Computed values

* Al2 Co4 Ga1 Sn1 (space group Pmmm): r2SCAN (remark: another spin order may be lower) magnetic moment 2.12 μB/formula unit
* Al1 Ca1 F1 O4 Sr2 (space group Fmmm): HSE06 magnetic moment 0.00 μB/formula unit
* Cu3 Li1 O4 (space group Pm$\bar{3}$n): r2SCAN (remark: the magnetic order is undecided) net moment 0.00 μB/formula unit
* Co1 O7 Y4 (space group P$\bar{1}$): r2SCAN total spin moment per formula unit 0.00 μB
* C2 N1 Zr3 (space group P$\bar{3}$m1): r2SCAN magnetic moment per formula unit 0.00 μB
* Nb3 O6 Ti1 (space group R$\bar{3}$): r2SCAN net magnetic moment per formula unit 0.00 μB
* Sn1 Te4 V1 (space group P$\bar{3}$m1): PBE+D3(BJ) (remark: another spin order may be lower) net magnetic moment per formula unit 1.38 μB
* Au2 In2 Sr1 (space group Pnma): r2SCAN+rVV10 net magnetic moment 0.00 μB per formula unit
* CoPd2Cu (space group R-3m): r2SCAN net moment per formula unit 2.5 μB
* Co6 Fe7 Ni1 (space group P2/m): WC (remark: another spin order may be lower) magnetic moment 30.64 μB/formula unit
* O17 V7 Zn1 (space group C2): r2SCAN+U (remark: the magnetic order is undecided) net moment per formula unit 3.0 μB
* La2Zn5In (space group Cmcm): r2SCAN total spin moment per formula unit 0.00 μB
* NaCl-type neptunium monotelluride: PBEsol+SOC (remark: other calculations of this phase find no net moment) total spin moment 3.79 μB per formula unit
* Ga1 Re1 Si1 (space group I4mm): r2SCAN total magnetic moment 0.00 μB per formula unit
* Mn1 O5 Sr3 (space group Immm): r2SCAN+U total magnetic moment 0.00 μB per formula unit
* Br6 Gd1 Na3 (space group P2$_1$/c): r2SCAN+rVV10 (remark: the magnetic order is undecided) total spin moment per formula unit 7.0 μB